First-principles data

tetragonal TiV₄W₃ intermetallic [P4/mmm, #123]; r2SCAN meta-GGA; small-sphere absorption in water over the 400–700 nm range: 11 μm²/μm³; small-sphere absorption in water over the 700–1350 nm range: 5.0 μm²/μm³
tetragonal V₄MoFe intermetallic [P4/mmm, #123]; r2SCAN meta-GGA; small-sphere absorption in water over the 400–700 nm range: 10 μm²/μm³; small-sphere absorption in water over the 700–1350 nm range: 3.5 μm²/μm³
tetragonal PuPdPt₂ intermetallic [P4/mmm, #123]; r2SCAN meta-GGA; small-sphere absorption in water over the 400–700 nm range: 6.9 μm²/μm³; small-sphere absorption in water over the 700–1350 nm range: 4.1 μm²/μm³
tetragonal SrLaPt₂ intermetallic [P4/mmm, #123]; r2SCAN meta-GGA; small-sphere absorption in water over the 400–700 nm range: 17 μm²/μm³; small-sphere absorption in water over the 700–1350 nm range: 8.6 μm²/μm³
HfZrSb [Pnma]; r2SCAN meta-GGA; small-sphere absorption in water over the 400–700 nm range: 14 μm²/μm³; small-sphere absorption in water over the 700–1350 nm range: 5.6 μm²/μm³
monoclinic palladium copper arsenide (Pd₄Cu₅As) [C2/m, #12]; r2SCAN meta-GGA; small-sphere absorption in water over the 400–700 nm range: 20 μm²/μm³; small-sphere absorption in water over the 700–1350 nm range: 4.5 μm²/μm³
cubic ScRuZn₄ intermetallic [F4̄3m, #216]; r2SCAN meta-GGA; small-sphere absorption in water over the 400–700 nm range: 6.8 μm²/μm³; small-sphere absorption in water over the 700–1350 nm range: 2.6 μm²/μm³
tetragonal HfTi₂Mo intermetallic [P4/mmm, #123]; r2SCAN meta-GGA; small-sphere absorption in water over the 400–700 nm range: 13 μm²/μm³; small-sphere absorption in water over the 700–1350 nm range: 5.0 μm²/μm³